TiPd2Ag4 intermetallic (C2/m, no. 12), +1% strain along the [010] axis, no transverse cell relaxation by OFR2 => density of states within about 0.2 eV of the Fermi energy 0.476 states/eV per atom
CdO (Fm-3m) by r2SCAN-L => density of states within about 0.2 eV of the Fermi energy 0.182 states/eV per atom, mean Fermi velocity ⟨v_F⟩ 1.995 10⁵ m/s
Ba2IrO4 (barium iridium oxide) (I4/mmm, no. 139), uniaxial [110] strain of -1% by HSE06 hybrid DFT => density of states within about 0.2 eV of the Fermi energy 0.390 states/eV per atom, energy relative to the unstrained structure 0.896 meV per atom, uniaxial stress (tension positive) -1.863 GPa
TiVNi8 intermetallic (Pmmm, no. 47) by r2SCAN meta-GGA => density of states within about 0.2 eV of the Fermi energy 1.315 states/eV per atom
Ca2LaPt2PdGa3 (Amm2, no. 38), at 3 gigapascals by SG4 => density of states within about 0.2 eV of the Fermi energy 0.547 states/eV per atom
CaY4 intermetallic (I4/m, no. 87) by r2SCAN meta-GGA => density of states within about 0.2 eV of the Fermi energy 1.848 states/eV per atom, Drude ħω_p (rms average over x, y and z) 2.900 eV, ab-plane unscreened plasma frequency 2.644 eV, ħω_p,c 3.353 eV, bulk resistivity × MFP, directional mean 14.72 10⁻¹⁶ Ω m², ab-plane ρ × λ 17.20 10⁻¹⁶ Ω m²
PtRh3 intermetallic (Cmmm, no. 65) by HSE06 hybrid DFT => density of states within about 0.2 eV of the Fermi energy 1.065 states/eV per atom, mean Fermi velocity ⟨v_F⟩ 5.079 10⁵ m/s
D022 NbAl3 (I4/mmm, no. 139), +1.5% [100]/[001] shear strain by r2SCAN meta-GGA => density of states within about 0.2 eV of the Fermi energy 0.147 states/eV per atom, energy relative to the unstrained structure 1.276 meV per atom, σ_shear 1.732 GPa
Hf2CuAs4 (hafnium copper arsenide) (P-4m2, no. 115) by MVS => density of states within about 0.2 eV of the Fermi energy 0.147 states/eV per atom
SrCa3Li2 intermetallic (P4mm, no. 99), lattice parameters set to SrCa3Zn2 values by r2SCAN+SOC => density of states within about 0.2 eV of the Fermi energy 0.930 states/eV per atom
Sr2Ir3Ge (R-3m) by HSE06 hybrid DFT => density of states within about 0.2 eV of the Fermi energy 0.443 states/eV per atom
Ba2IrZnO6 (barium iridium zinc oxide) (Fm-3m, no. 225), at 6 gigapascals by PBEsol+SOC (remark: not the ground state) => density of states within about 0.2 eV of the Fermi energy 0.635 states/eV per atom, maximum local spin moment 0.002 μ_B
IrSnTe4 (iridium tin telluride) (C2/m, no. 12), uniaxial [001] strain of +1.5% by DFT (PBEsol) => density of states within about 0.2 eV of the Fermi energy 0.407 states/eV per atom, energy relative to the unstrained structure 1.583 meV per atom, uniaxial stress (tension positive) 1.248 GPa
Pd7GaAs2 (palladium gallium arsenide) (I4/mmm, no. 139), (100)-oriented surface, film thickness 3.9 Å by HSE06 hybrid DFT => density of states within about 0.2 eV of the Fermi energy 0.309 states/eV per atom
Ir2NiPt2 intermetallic (R-3m, no. 166) by optB88-vdW => density of states within about 0.2 eV of the Fermi energy 1.457 states/eV per atom, degree of spin polarisation around E_F -17.13 %, maximum local spin moment 0.365 μ_B
Sc4ZrCd5 intermetallic (P4/mmm, no. 123) by r2SCAN meta-GGA => density of states within about 0.2 eV of the Fermi energy 0.886 states/eV per atom, modulus of rigidity (Hill average) 36.96 GPa, modulus of elasticity (Hill average) 95.71 GPa, single-crystal elastic constant C11 99.64 GPa, single-crystal elastic constant C12 65.98 GPa, single-crystal elastic constant C13 68.01 GPa